r2SCAN run on NdCuO2 (R-3m) finished: nearest neighbours (Cu–O) = 1.80 Å, nearest neighbours (Nd–O) = 2.40 Å
r2SCAN run on SrRh2IrGa4 (R-3m) finished: states at the Fermi level = 0.42 per eV per atom
r2SCAN+rVV10 run on NpPd2Sb (P21/c) finished: density = 11.32 g/cm³, energy above competing phases = 48 meV/atom, cohesive energy = 4.88 eV/atom, states at Fermi level = 0.18 per eV per atom
HSE06 run on monoclinic Ga₂S₃ (Cc), temperature: 300 finished: lattice thermal conductivity along c at 300 K by the Boltzmann equation in HSE06 = 10.15 W/(m K)
r2SCAN run on CaYCo₄P₄ (P4/mmm) finished: magnetisation = 0.26 T, spin polarisation at Fermi level = 8 %
HSE06 run on K₂NdTbSe₄ (P2/m) (remark: 4f levels left out) finished: theoretical least direct gap = 2.63 eV
r2SCAN+rVV10 run on AgSiTe2 (P-1) finished: energy of formation = -0.09 eV per atom
OFR2 run on Ni₂AuIn (P4/mmm) finished: density of states within about 0.2 eV of the Fermi level = 0.330 states/eV per atom
r2SCAN run on MoRh₂Zn (P4/mmm) finished: mean Bader basin volume (Mo) = 13.1 Å³, mean Bader basin volume (Rh) = 15.9 Å³, mean Bader basin volume (Zn) = 10.9 Å³
HSE06+D3 run on O1-NiO₂ (P3̄m1) finished: theoretical smallest direct gap = 2.841 eV
r2SCAN run on Ag2CdSiSeS3 (Cm), at 300 K finished: lattice thermal conductivity = 0.53 W/(m K), isotopically pure lattice thermal conductivity = 0.54 W/(m K), lattice thermal conductivity in 100 nm grains = 0.45 W/(m K), lattice thermal diffusivity = 0.33 mm²/s, isochoric heat capacity = 1.63 MJ/(m³ K), heat capacity weighted anharmonic linewidth percent of frequency = 6.6
HSE06 run on Sr₂NbVO₆ (I4/m) finished: theoretical band gap = 1.72 eV
r2SCAN run on BeHg3S4 (I-42m), -1% biaxial strain in the (001) plane finished: lowest optical phonon at the zone centre (negative if imaginary) = 26.21 cm⁻¹
PET-MAD-S 1.6 (machine-learned potential) run on TiNbN₂ (P4/mmm), biaxially strained by -0.8% in the (001) plane finished: energy relative to the unstrained cell = 2.660 meV/atom, mean in-plane stress, positive in tension = -5.337 GPa
r2SCAN run on Mg₂Ir (I4/mcm) finished: mean Bader basin volume (Mg) = 7.2 Å³, mean Bader basin volume (Ir) = 41.4 Å³
r2SCAN run on Cs₂BaCaZnSe₄ (Cm), biaxially strained by +3% in the (010) plane finished: lowest optical phonon at the zone centre (negative if imaginary) = 24.34 cm⁻¹, mean electronic relative permittivity = 3.983, long-wavelength refractive index (mean over directions) = 1.996
r2SCAN+rVV10 run on W2N3 (P63/mmc) finished: mean Bader charge (W) = 1.93 e, mean Bader charge (N) = -1.29 e
HSE06 with spin–orbit coupling run on LiLa₂VO₆ (P1̄), CB electrons (remark: The electrons are so heavy that they may hop rather than move in bands, which the calculation assumes) finished: highest power factor over relaxation time (300 K) = 5.6 ×10¹⁰ W/(m K² s), highest power factor over relaxation time (600 K) = 5.3 ×10¹⁰ W/(m K² s), highest power factor over relaxation time (900 K) = 4.5 ×10¹⁰ W/(m K² s)
r2SCAN+U run on LaMnF₅ (C2/c) finished: distance to the next valence band of its spin = 0.47 eV
r2SCAN and r2SCAN+rVV10 run on hexagonal BaBr₂ finished: highest polar longitudinal frequency = 164 cm-1
r2SCAN run on Y₃SeS₂ (Immm) finished: interband ε2 (0.5 eV) = 83, interband ε2 (0.75 eV) = 17, interband ε2 (1 eV) = 6.9, interband ε2 (1.25 eV) = 4.0, interband ε2 (1.5 eV) = 2.7, interband ε2 (2 eV) = 1.7
r2SCAN run on chalcopyrite AgGaS₂ (I4̄2d) finished: powder d = 13.0 pm/V, largest d with pump and harmonic polarised alike = 17.8 pm/V, Miller ratio = 0.090 pm/V
r2SCAN run on VRh₄Zn₂In (P4/mmm) finished: resistivity times mean free path along worst axis = 26.2 ×10⁻¹⁶ Ω m²
r2SCAN run on AgFeCr4Se8 (F-43m) finished: field gradient Vzz (Ag) = 0.00 ×10²¹ V/m², field gradient Vzz (Fe) = 0.00 ×10²¹ V/m², field gradient Vzz (Cr) = -0.58 ×10²¹ V/m², field gradient's asymmetry (Cr) = 0.00, quadrupole coupling size (Cr) = 2.11 MHz, highest NQR line (Cr) = 1.06 MHz
PBEsol run on CdTlP₃O₆ (R3) finished: lowest optical phonon at the zone centre (negative if imaginary) = 53.28 cm⁻¹, mean electronic relative permittivity = 3.752, long-wavelength refractive index (mean over directions) = 1.937, birefringence (extraordinary less ordinary index) = 0.009
r2SCAN+rVV10 shifted to the HSE06 gap run on SrCa5Br12 (C2/m) finished: refractive index at 589 nm (perpendicular to the ab plane) = 1.78, refractive index at 589 nm (along b) = 1.82, refractive index at 589 nm (along a) = 1.82
r2SCAN run on CaNiIn4 (Pmma) finished: energy of formation = -0.34 eV per atom
r2SCAN run on Ti₂Mo₄Si₅ (Ibam) finished: theoretical band gap = 0.00 eV
Boltzmann equation in r2SCAN, with Mg's mass set to 127.6 run on Mg₃ZnTe₄ (P4̄3m), temperature: 300, mass of: Mg, mass: 127.6 finished: share of the lattice thermal conductivity that is tunnelling between modes at 300 K by the Boltzmann equation in r2SCAN, with one element's mass changed = 1.88 %, share of the heat-carrying phonons' scattering that is by four-phonon collisions at 300 K by the Boltzmann equation in r2SCAN, with one element's mass changed = 15.0 %, free path beyond which half of the heat is carried at 300 K by the Boltzmann equation in r2SCAN, with one element's mass changed = 130.0 nm, lattice thermal conductivity along a at 300 K by the Boltzmann equation in r2SCAN, with one element's mass changed = 6.75 W/(m K), lattice thermal conductivity along b at 300 K by the Boltzmann equation in r2SCAN, with one element's mass changed = 6.75 W/(m K), lattice thermal conductivity along c at 300 K by the Boltzmann equation in r2SCAN, with one element's mass changed = 6.75 W/(m K)
r2SCAN with HSE06 band edges run on HfGe₂O₆ (C2/c), Cl incorporated on the O sublattice (Cl_{O}), Wyckoff position 8f (0.13, 0.49, 0.95) finished: transition level above valence band (+1/-1) = 4.06 eV, transition level below conduction band (+1/-1) = 1.90 eV
r2SCAN+U run on BaHgNiF₆ (P3̄1c) finished: Curie Weiss temperature = -0.48 K
r2SCAN with HSE06 band edges run on YAl₃N₄ (Cm), N on the Al site (N_{Al}), site 2a: 0.75 0 0.41 (remark: further charges may be stable) finished: transition level above valence band (+1/0) = 1.19 eV, transition level below conduction band (+1/0) = 2.52 eV, transition level above valence band (0/-1) = 2.46 eV, transition level below conduction band (0/-1) = 1.25 eV, transition level above valence band (-1/-2) = 2.55 eV, transition level below conduction band (-1/-2) = 1.16 eV